BaLaZn2In2 [#164] was studied in r2SCAN+SOC, where its conventional cell volume equals 172.1 Å³ and its number of atoms in the cell equals 6.
Within revPBE+D3, phenacite-type Ge3N4 is found to have a conventional cell volume of 174.9 Å³ and a number of atoms in the cell of 14.